| compound | space group | system | method | remark | result |
|---|---|---|---|---|---|
| Sc6TeO12 | R-3, rhombohedral | 300 K | r2SCAN | - | lattice thermal conductivity 7.6 W/(m K); isotopically pure lattice thermal conductivity 7.6 W/(m K); lattice thermal conductivity in 100 nm grains 4.9 W/(m K); lattice thermal diffusivity 2.8 mm²/s; isochoric heat capacity 2.71 MJ/(m³ K); heat capacity weighted anharmonic linewidth percent of frequency 1.8 |
| Cu2HgO4 | I41/a, tetragonal | 600 K | r2SCAN | - | lattice thermal conductivity (a) 2.4 W/(m K); lattice thermal conductivity (b) 2.4 W/(m K); lattice thermal conductivity (c) 3.6 W/(m K) |
| RbEuI3 | Cmcm, orthorhombic | 300 K | r2SCAN+rVV10 | - | lattice thermal conductivity 0.49 W/(m K); isotopically pure lattice thermal conductivity 0.49 W/(m K); lattice thermal conductivity in 100 nm grains 0.44 W/(m K); lattice thermal diffusivity 0.52 mm²/s; isochoric heat capacity 0.94 MJ/(m³ K); heat capacity weighted anharmonic linewidth percent of frequency 5.6 |
| GaSnMoO6 | P42nm, tetragonal | 300 K | r2SCAN+U | - | lattice thermal conductivity 14 W/(m K); isotopically pure lattice thermal conductivity 15 W/(m K); lattice thermal conductivity in 100 nm grains 8.8 W/(m K); lattice thermal diffusivity 5.2 mm²/s; isochoric heat capacity 2.77 MJ/(m³ K); heat capacity weighted anharmonic linewidth percent of frequency 1.6 |
| silver difluoride (AgF2) | Pbcn, orthorhombic | 300 K | r2SCAN+rVV10 | - | lattice thermal conductivity 1.6 W/(m K); isotopically pure lattice thermal conductivity 1.6 W/(m K); lattice thermal conductivity in 100 nm grains 1.4 W/(m K); lattice thermal diffusivity 0.55 mm²/s; isochoric heat capacity 2.87 MJ/(m³ K); heat capacity weighted anharmonic linewidth percent of frequency 4.4 |
| PdGeS3 | C2/m, monoclinic | 600 K | r2SCAN+rVV10 | - | lattice thermal conductivity (a) 0.74 W/(m K); lattice thermal conductivity (b) 20 W/(m K); lattice thermal conductivity (c) 0.95 W/(m K) |
| wolframite-type gallium niobate | - | 300 K | r2SCAN | - | lattice thermal conductivity 7.6 W/(m K); isotopically pure lattice thermal conductivity 7.6 W/(m K); lattice thermal conductivity in 100 nm grains 5.4 W/(m K); lattice thermal diffusivity 2.6 mm²/s; isochoric heat capacity 2.90 MJ/(m³ K); heat capacity weighted anharmonic linewidth percent of frequency 2.3 |
| BaGeAs2 | I-42d, tetragonal | 300 K | r2SCAN+rVV10 | - | lattice thermal conductivity (a) 0.94 W/(m K); lattice thermal conductivity (b) 0.94 W/(m K); lattice thermal conductivity (c) 0.57 W/(m K) |
| Sr2InSbO6 | P21/c | at 300 K | r2SCAN | - | lattice thermal conductivity (a) 3.8 W/(m K); lattice thermal conductivity (b) 3.7 W/(m K); lattice thermal conductivity (c) 3.9 W/(m K) |
| doubly ordered perovskite NaHoNiWO6 | - | 300 K | r2SCAN+U | - | lattice thermal conductivity (a) 4.7 W/(m K); lattice thermal conductivity (b) 4.6 W/(m K); lattice thermal conductivity (c) 3.7 W/(m K) |
| Sr2CoScPO3 | P4/nmm, tetragonal | 300 K | r2SCAN | metallic, and in good metals electrons carry most of the heat; the lattice part leaves out scattering by electrons, so may be too high | lattice thermal conductivity 2.5 W/(m K); isotopically pure lattice thermal conductivity 2.5 W/(m K); lattice thermal conductivity in 100 nm grains 2.2 W/(m K); lattice thermal diffusivity 1.1 mm²/s; isochoric heat capacity 2.28 MJ/(m³ K); heat capacity weighted anharmonic linewidth percent of frequency 6.9 |
| Sr2CaSnSe4 | P2/m, monoclinic | 600 K | r2SCAN+rVV10 | - | lattice thermal conductivity (a) 1.2 W/(m K); lattice thermal conductivity (b) 1.4 W/(m K); lattice thermal conductivity (c) 1.2 W/(m K) |
| lithium orthoniobate (Li3NbO4) | Pmn21, orthorhombic | 600 K | r2SCAN | - | lattice thermal conductivity (a) 5.7 W/(m K); lattice thermal conductivity (b) 4.6 W/(m K); lattice thermal conductivity (c) 7.1 W/(m K) |
| Li3AlSiO5 | Pna21 | at 600 K | r2SCAN | - | lattice thermal conductivity (a) 6.3 W/(m K); lattice thermal conductivity (b) 5.5 W/(m K); lattice thermal conductivity (c) 8.3 W/(m K) |
| Cs2Sn(IO3)6 | R-3, rhombohedral | 600 K | r2SCAN | - | lattice thermal conductivity (a) 0.72 W/(m K); lattice thermal conductivity (b) 0.72 W/(m K); lattice thermal conductivity (c) 0.81 W/(m K) |
| Cd2As3I | C2/c, monoclinic | 600 K | r2SCAN+rVV10 | - | lattice thermal conductivity 0.78 W/(m K); isotopically pure lattice thermal conductivity 0.78 W/(m K); lattice thermal conductivity in 100 nm grains 0.61 W/(m K); lattice thermal diffusivity 0.51 mm²/s; isochoric heat capacity 1.54 MJ/(m³ K); heat capacity weighted anharmonic linewidth percent of frequency 5.6 |
| BaVTeO6 | P-31c, trigonal | 600 K | r2SCAN | - | lattice thermal conductivity 2.1 W/(m K); isotopically pure lattice thermal conductivity 2.1 W/(m K); lattice thermal conductivity in 100 nm grains 1.9 W/(m K); lattice thermal diffusivity 0.82 mm²/s; isochoric heat capacity 2.56 MJ/(m³ K); heat capacity weighted anharmonic linewidth percent of frequency 5.4 |
| MgGaAlO4 | P4122, tetragonal | 300 K | r2SCAN | - | lattice thermal conductivity (a) 39 W/(m K); lattice thermal conductivity (b) 39 W/(m K); lattice thermal conductivity (c) 40 W/(m K) |
| YBi2O4I | P4/mmm, tetragonal | 600 K | r2SCAN | - | lattice thermal conductivity (a) 3.9 W/(m K); lattice thermal conductivity (b) 3.9 W/(m K); lattice thermal conductivity (c) 0.76 W/(m K) |
| BaAsF5 | P-1 | at 300 K | r2SCAN | - | lattice thermal conductivity (a) 1.1 W/(m K); lattice thermal conductivity (b) 1.0 W/(m K); lattice thermal conductivity (c) 1.2 W/(m K) |
| LiInSi2O6 clinopyroxene | - | 300 K | r2SCAN | - | lattice thermal conductivity (a) 6.0 W/(m K); lattice thermal conductivity (b) 6.5 W/(m K); lattice thermal conductivity (c) 11 W/(m K) |
| nickel tetrachloroaluminate (NiAl2Cl8) | C2/c, monoclinic | 300 K | r2SCAN+U+rVV10 | - | lattice thermal conductivity (a) 1.0 W/(m K); lattice thermal conductivity (b) 0.54 W/(m K); lattice thermal conductivity (c) 1.8 W/(m K) |
| silicon carbide (SiC) | P3m1, trigonal | 600 K | r2SCAN | - | lattice thermal conductivity 150 W/(m K); isotopically pure lattice thermal conductivity 160 W/(m K); lattice thermal conductivity in 100 nm grains 64 W/(m K); lattice thermal diffusivity 45 mm²/s; isochoric heat capacity 3.33 MJ/(m³ K); heat capacity weighted anharmonic linewidth percent of frequency 0.37 |
| zinc germanium nitride (ZnGeN2) | P21/c, monoclinic | 300 K | r2SCAN | - | lattice thermal conductivity (a) 34 W/(m K); lattice thermal conductivity (b) 39 W/(m K); lattice thermal conductivity (c) 42 W/(m K) |
| stillwellite-type PrGeBO5 | P31, trigonal | 300 K | r2SCAN | - | lattice thermal conductivity (a) 2.9 W/(m K); lattice thermal conductivity (b) 2.9 W/(m K); lattice thermal conductivity (c) 5.0 W/(m K) |
| CoTeSe2 | P21/m, monoclinic | 300 K | r2SCAN+rVV10 | metallic, and in good metals electrons carry most of the heat; the lattice part leaves out scattering by electrons, so may be too high | lattice thermal conductivity 1.6 W/(m K); isotopically pure lattice thermal conductivity 1.6 W/(m K); lattice thermal conductivity in 100 nm grains 1.3 W/(m K); lattice thermal diffusivity 0.90 mm²/s; isochoric heat capacity 1.73 MJ/(m³ K); heat capacity weighted anharmonic linewidth percent of frequency 3.8 |
| collinsite (Ca2Mg(PO4)2·2H2O) | - | 300 K | r2SCAN | - | lattice thermal conductivity 4.0 W/(m K); isotopically pure lattice thermal conductivity 4.0 W/(m K); lattice thermal conductivity in 100 nm grains 3.3 W/(m K); lattice thermal diffusivity 1.6 mm²/s; isochoric heat capacity 2.47 MJ/(m³ K); heat capacity weighted anharmonic linewidth percent of frequency 2.3 |
| aluminum monoxycarbide (Al2CO) | P-4m2, tetragonal | 600 K | r2SCAN | - | lattice thermal conductivity (a) 25 W/(m K); lattice thermal conductivity (b) 25 W/(m K); lattice thermal conductivity (c) 16 W/(m K) |
| Ba2CuGaS4 | P21/m, monoclinic | 300 K | r2SCAN | - | lattice thermal conductivity (a) 0.71 W/(m K); lattice thermal conductivity (b) 0.74 W/(m K); lattice thermal conductivity (c) 1.0 W/(m K) |
| Hg2SnSe4 | I-4, tetragonal | 300 K | r2SCAN+rVV10 | - | lattice thermal conductivity (a) 1.1 W/(m K); lattice thermal conductivity (b) 1.1 W/(m K); lattice thermal conductivity (c) 0.78 W/(m K) |
| Be2GeSiN4 | I-4, tetragonal | 300 K | r2SCAN | - | lattice thermal conductivity (a) 87 W/(m K); lattice thermal conductivity (b) 87 W/(m K); lattice thermal conductivity (c) 110 W/(m K) |
| Cu4TiTe4 | I-42m, tetragonal | 600 K | r2SCAN | - | lattice thermal conductivity (a) 1.9 W/(m K); lattice thermal conductivity (b) 1.9 W/(m K); lattice thermal conductivity (c) 1.6 W/(m K) |